Simulation summary

compound	space group	system	functional	result
damiaoite (PtIn2)	-	neutral vacant In site, μ_In at the In-rich limit	DFT-r2SCAN	ΔE_f without atomic relaxation 2.15 eV; change in total magnetic moment 0.0 μ_B
CoPt2S4	Imma, No. 74	neutral vacant Pt site, Wyckoff position 4e at (0, 0.25, 0.63), Pt-rich limit	DFT-r2SCAN	ΔE_f without atomic relaxation 0.67 eV; change in total magnetic moment 0.0 μ_B
Ca3IrO6	P21/c	neutral Ca vacancy, site 2a at 0 0 0, Ca-rich	DFT-r2SCAN	ΔE_f without atomic relaxation 9.02 eV
BaW2TeO9	P21, No. 4	neutral vacant Te site, μ_Te at the Te-rich limit	DFT-r2SCAN	ΔE_f without atomic relaxation 9.87 eV; change in total magnetic moment 2 μ_B
AuSn	Cmcm, No. 63	neutral vacant Sn site, μ_Sn at the Sn-rich limit	DFT-r2SCAN	ΔE_f without atomic relaxation 0.88 eV
SbAsSe3	Pnma, No. 62	neutral vacant Se site, 4c position, (x, y, z) = (0.17, 0.25, 0.97), selenium-rich environment	r2SCAN+rVV10	ΔE_f without atomic relaxation 1.90 eV; change in total magnetic moment 0.0 μ_B
ScRuP	P-62m, No. 189	neutral vacant Sc site, μ_Sc at the Sc-rich limit	DFT-r2SCAN	ΔE_f without atomic relaxation 3.79 eV; change in total magnetic moment 0.0 μ_B
tetragonal Mo5Si3	I4/mcm	neutral Si vacancy, site 4a at 0 0 0.25, Si-rich	DFT-r2SCAN	ΔE_f without atomic relaxation 2.72 eV; change in total magnetic moment 0.0 μ_B